Simulation summary

## CaGeS2 (space group Pmc2_1), at T = 300 K
r²SCAN results
lattice contribution to the thermal conductivity parallel to a: 3.4 W/m-K
lattice thermal conductivity along the b axis: 2.6 W/m-K
phonon thermal conductivity parallel to c: 1.6 W/m-K

## As2TeSe2 (space group C2/m)
r²SCAN+rVV10 results
B/G: 1.47
longitudinal wave velocity: 3.03 km s⁻¹
shear sound velocity: 1.81 km s⁻¹
Debye sound velocity vD: 2.01 km s⁻¹
θD: 201 K
minimum phonon thermal conductivity: 0.42 W/m-K

## InTaSe4 (space group C2/m)
r²SCAN+rVV10 results
depth of the monolayer conduction band minimum below the vacuum level: 5.62 eV
vertical distance between the top and bottom atoms of a layer: 3.12 angstrom
interlayer spacing in the crystal: 6.06 angstrom
shortest interlayer contact distance d_min: 3.67 angstrom

## Gd2Pd3PtSn2 (space group P3m1)
r²SCAN results
ρλ along the worst axis: 23.3 ×10⁻¹⁶ Ω m²
spin polarization of the current: -15 %

## ordered Hf1.5Zr0.5Cu (space group P4mm)
r²SCAN results
colour parameter L*: 78
color coordinate a*: 1
CIELAB yellow-blue coordinate b*: -4
C* (CIELAB color): 4

## maricite-type AgMgVO4, neutral oxygen vacancy, lattice site 8d, (x, y, z) = (0.11, 0.55, 0.68), μ_O at the O-rich limit
r²SCAN results
formation energy of the unrelaxed defect: 5.03 eV
change in total magnetic moment: 0.0 μ_B

## InAlIrO6 (space group P-31c)
r²SCAN shifted to the HSE06 gap results
computed E_onset − Eg: 0.08 eV
optical absorption edge at 10 μm⁻¹ (direct transitions only): 1.98 eV
direct contribution to the absorption coefficient at 589 nm: 20 per μm
maximum theoretical PV efficiency for a 0.5-micrometer-thick absorber (direct absorption only): 25.3 %

## Tb2DyYN4 (space group P2/m)
r²SCAN results
remark: 4f levels left out
hull distance: 1 meV/atom
ρ_calc: 8.78 g/cm^3

## ordered SrSe0.75S0.25 (space group R-3m)
r²SCAN+rVV10 results
B/G: 1.51
longitudinal wave velocity: 4.58 km s⁻¹
shear sound velocity: 2.72 km s⁻¹
Debye sound velocity vD: 3.01 km s⁻¹
θD: 290 K
minimum phonon thermal conductivity: 0.58 W/m-K

## Mg2RhPt2 (space group I4/mmm), (105) face
GGA-PBEsol results
E_vac − EF: 4.57 eV

## HfSe2I2 (space group C2/m)
HSE06+D3 results
lowest zone-center optical phonon frequency (negative if imaginary): 44.38 cm^-1

## Ba5InGa2 (space group I4/mcm)
r²SCAN results
ρλ along the worst axis: 70.6 ×10⁻¹⁶ Ω m²
spin polarization of the current: 19 %

## Hf2PdSi2 (space group Immm), at 3 GPa
DFT-LDA results
V/N: 15.6 Å³ per atom

## Ba2N2I (space group C2/c)
r²SCAN+rVV10 results
average frequency weighted by the Ba partial VDOS: 95 cm^-1
average frequency weighted by the N partial VDOS: 463 cm^-1
average frequency weighted by the I partial VDOS: 75 cm^-1

## Li2YBiS4 (space group P2/m)
r²SCAN shifted to the HSE06 gap+SOC results
computed E_onset − Eg: 0.46 eV
optical absorption edge at 10 μm⁻¹ (direct transitions only): 2.69 eV
direct contribution to the absorption coefficient at 589 nm: 0.00 per μm
maximum theoretical PV efficiency for a 0.5-micrometer-thick absorber (direct absorption only): 10.1 %

## GeSbTe3 (space group R3m), +3% biaxial strain in the (0001) plane
r²SCAN+rVV10 results
remark: doubtful
strain energy: 13.00 meV/atom

## La3IrC4 (space group C2/m)
r²SCAN results
bulk modulus B: 100 GPa

## La5MgSn3 (space group P6_3/mcm)
r²SCAN results
Vzz(Mg): -0.75 ×10²¹ V/m²
(Vxx − Vyy)/Vzz at the Mg site: 0.00
size of the Mg NMR quadrupolar coupling CQ: 3.63 MHz
highest nuclear quadrupole resonance frequency of magnesium: 1.09 MHz
Vzz(Sn): -6.49 ×10²¹ V/m²
(Vxx − Vyy)/Vzz at the Sn site: 0.42

## UTe2Br6 (space group P-1)
r²SCAN+rVV10 results
hull distance: 0.0 meV/atom
cohesive energy of the solid: 3.22 eV atom⁻¹
ρ_calc: 5.15 g/cm^3
SOC-corrected formation energy: -1.026 eV atom⁻¹

## Ru3Ir (space group Pmmn)
r²SCAN results
reflectivity at 450 nm: 73 %
reflectivity at 550 nm: 70 %
reflectivity at 633 nm: 66 %
reflectivity at 650 nm: 65 %

## ordered Hg0.25Zn0.75Te (space group Pmn2_1), vanadium substitutional on zinc, Wyckoff position 2a at (0, 0.83, 0.5), chemical potentials most favourable to the defect
r²SCAN+rVV10 with HSE06 band edges results
remark: further charges may be stable
ΔEf(q = +2) with the Fermi energy at the VBM: 0.86 eV
ΔEf(q = +1) with the Fermi energy at the VBM: 0.38 eV
ΔEf(q = 0) with the Fermi energy at the VBM: 1.12 eV
ΔEf(q = -1) with the Fermi energy at the VBM: 2.89 eV
ΔEf(q = -2) with the Fermi energy at the VBM: 5.18 eV

## Cs2RbVOF5 (space group I4mm)
r²SCAN+U results
hole eff. mass (ab plane): 39 m_0

## Ag9BS6 (space group P1)
HSE results
computed smallest direct gap: 1.23 eV
computed band gap with SOC: 1.17 eV

## Ag2HgSiTe4 (space group I-42m)
r²SCAN+rVV10 results
4d orbital population per Ag atom (occupied states): 9.9
DOS-weighted average of E − E_VBM over occupied Ag 4d states: -4.05 eV
5d orbital population per Hg atom (occupied states): 10
DOS-weighted average of E − E_VBM over occupied Hg 5d states: -7.14 eV
3p orbital population per Si atom (occupied states): 2.5
5s orbital population per Te atom (occupied states): 1.8

## EuZnIn (space group Imm2)
GGA-PBEsol results
V/N: 23.8 Å³ per atom

## CaTaGe (space group P4/nmm)
r²SCAN results
G-modulus: 43.0 GPa
tensile modulus: 107 GPa
ν: 0.24
ρ_calc: 7.40 g/cm^3
bulk modulus: 67.1 GPa
universal elastic anisotropy index: 1.8

## AuGaSe2 (space group I-42m)
r²SCAN+rVV10 results
electron DOS mass mde: 0.49 m_0
Nc at 300 K: 8.7e+18 cm⁻³
energy of the next conduction band above the lowest one: 1.19 eV
hole mass: 0.65 m_0
density of states effective mass of holes: 3.2 m_0
valence band effective density of states Nv at 300 K: 1.5e+20 cm⁻³

## Pu4Sb2AsN2 (space group C2/m)
r²SCAN results
PDOS(EF) of nitrogen 2p orbitals per eV per atom of N: 0.027

## ordered W0.25Mo0.75N (space group C2/m), uniaxial strain ε = +2% along [001]
SevenNet-0 (machine-learned potential) results
V/N: 10.3 Å³ per atom

## Y3PtAg2In3 (space group P-62m)
r²SCAN results
remark: metallic, and in good metals electrons carry most of the heat
B/G: 2.23
longitudinal wave velocity: 4.09 km s⁻¹
shear sound velocity: 2.17 km s⁻¹
Debye sound velocity vD: 2.42 km s⁻¹
θD: 254 K
minimum phonon thermal conductivity: 0.58 W/m-K

## Hf2CuB2 (space group Cmmm)
r²SCAN results
reflectivity at 450 nm: 37 %
reflectivity at 550 nm: 39 %
reflectivity at 633 nm: 42 %
reflectivity at 650 nm: 43 %

## GaVO3 (space group P6_3/mmc)
HSE results
largest absolute integrated magnetization in any V atomic sphere: 1.62 μ_B